Within DFT-r2SCAN, TaMo2Be2 in P4/mbm is found to have a magnetic moment per formula unit of 0.00 μB.

Within DFT-r2SCAN, Hf4CuSi4 in C2/m is found to have a magnetic moment per formula unit of 0.00 μB.

GaAuSiO5 in P21/m was studied in DFT-r2SCAN, where its magnetic moment per formula unit equals 0.00 μB.

Cr7C5 in C2/m was studied in DFT-r2SCAN, where its magnetic moment per formula unit equals 0.00 μB.

Within DFT-r2SCAN, TbK3Cl6 in P21/c (remark: 4f moments left out) is found to have a magnetic moment per formula unit of 0.00 μB.

Within r2SCAN+rVV10, HgCs3Br5 in Pnma is found to have a magnetic moment per formula unit of 0.00 μB.

TaSn2MnO8 in Imm2 was studied in DFT-HSE06 (remark: another spin order may be lower), where its magnetic moment per formula unit equals 4.00 μB.

Co3HgC in Pm-3m was studied in revPBE (remark: another spin order may be lower), where its magnetic moment per formula unit equals 1.38 μB.

Within r2SCAN+rVV10, KAl3SnP4 in P63mc is found to have a magnetic moment per formula unit of 0.00 μB.

Mo2MgCaO8 in P-3m1 was studied in DFT-r2SCAN, where its magnetic moment per formula unit equals 0.00 μB.

CoNi6Sb in P4/mmm was studied in GAM (remark: other calculations of this phase find no net moment), where its magnetic moment per formula unit equals 4.47 μB.

Within DFT-r2SCAN, Heusler LaAu2In in Fm-3m is found to have a magnetic moment per formula unit of 0.00 μB.